Calculated properties

Task: estimate the GGA-PBEsol result for PdNb4Ta5 (P4/mmm).
Answer: elastic constant C33 280.8 GPa, elastic constant C44 46.65 GPa, Poisson's ratio (Hill average) 0.376, longitudinal speed of sound in a polycrystal 4.532 km/s, transverse speed of sound in a polycrystal 2.020 km/s and elastic Debye temperature 262.3 K

Q: What does r²SCAN give for ordered Hg0.25Zn0.75Se (I-42m)?
A: The elastic constant C33 is 81.18 GPa, the elastic constant C44 is 34.71 GPa, the Poisson's ratio (Hill average) is 0.321, the longitudinal speed of sound in a polycrystal is 3.941 km/s, the transverse speed of sound in a polycrystal is 2.023 km/s and the elastic Debye temperature is 233.4 K.

Task: estimate the HSE12s result for MoW2N3 (R32).
Answer: elastic constant C33 812.7 GPa, elastic constant C44 151.8 GPa, Poisson's ratio (Hill average) 0.294, longitudinal speed of sound in a polycrystal 7.043 km/s, transverse speed of sound in a polycrystal 3.807 km/s and elastic Debye temperature 589.3 K

Task: estimate the LAK result for delta-aluminum oxide hydroxide (Pmn2_1).
Answer: elastic constant C33 323 GPa, elastic constant C44 145 GPa and elastic constant C66 127 GPa